We ran r²SCAN+rVV10 on CuSiS$_{2}$Se (C2/m) (under biaxial strain of +1.2% in the (001) plane) and found that its mean density of states in a window of roughly ±0.2 eV centred on E$_{F}$ is 0.616 states/eV per atom.
When Nb$_{2}$CrFe$_{3}$ (P6$_{3}$/mmc) is calculated with PET-OMat-S (machine-learned potential), the lowest zone-center optical phonon frequency (negative if imaginary) is 75.70 cm⁻¹.
When the cubic PtP$_{2}$(100)/tetragonal SnF$_{4}$(001) heterojunction is calculated with r²SCAN+rVV10 with HSE06 band edges, the VBM of the film relative to the substrate is 4.77 eV and the CBM of the film relative to the substrate is 0.98 eV.
When Al vacancy in Mg3Al14O24 (Cm) (site 4b at 0.0 0.25 0.38) is calculated with r²SCAN with HSE06 band edges, the (-3/-2) CTL above the VBM is 3.12 eV and the (-3/-2) CTL below the CBM is 3.32 eV.
We ran r²SCAN+DMFT at 600 K on Sc$_{4}$TiN$_{5}$ (C2/m) (double counting: following, bands: r2scan, kelvin: 600) and found that its DMFT magnetic-ion character of the band-edge states (lesser of the two edge values, 0 if there is no gap or a broad band defines it) is 0.00 %.
We ran HLE17 on Mg$_{2}$AgGaSe$_{4}$ (I$\bar{4}$2m) and found that its m$_{e}$* is 0.23 mₑ.
Experimentally, V (bcc, Im-3m) has a mean surface energy of 2.5 J/m². When a (310) slab of body-centered cubic V is calculated with r2SCAN, the surface energy γ is 2.7 J/m^2.
When La2Rh5As2 (P4/mmm) is calculated with r2SCAN, the orbital-resolved DOS at E$_{F}$ for La 5d (eV⁻¹ per La atom) is 0.20, the orbital-resolved DOS at E$_{F}$ for La 4f (eV⁻¹ per La atom) is 0.032, the orbital-resolved DOS at E$_{F}$ for Rh 4d (eV⁻¹ per Rh atom) is 0.27, the orbital-resolved DOS at E$_{F}$ for As 4s (eV⁻¹ per As atom) is 0.024 and the orbital-resolved DOS at E$_{F}$ for As 4p (eV⁻¹ per As atom) is 0.15.
When conduction electrons in MgAsS$_{3}$ (C2/m) is calculated with HSE06 + spin-orbit coupling, the S (300 K, doping 1e+18 cm⁻³) is -565 μV K⁻¹, the S (300 K, doping 1e+19 cm⁻³) is -368 μV K⁻¹, the S (300 K, doping 1e+20 cm⁻³) is -180 μV K⁻¹ and the S (300 K, doping 1e+21 cm⁻³) is -57 μV K⁻¹.
When Ti$_{2}$BC (C2/m) is calculated with r2SCAN, the E$_{form}$ is -1.0 eV per atom.
When the orthorhombic K$_{2}$Se$_{3}$(110)/cubic BaF$_{2}$(111) heterojunction is calculated with r²SCAN+rVV10 with HSE06 band edges, the VBM of the film relative to the substrate is 4.14 eV and the CBM of the film relative to the substrate is -3.21 eV.
We ran r²SCAN+rVV10 on C$_{14}$H$_{12}$CdN$_{8}$S$_{2}$ (P$\bar{1}$) and found that its elastic constant C$_{45}$ is 1.0 GPa, its elastic constant C$_{46}$ is 0.4 GPa and its elastic constant C$_{56}$ is -2.8 GPa.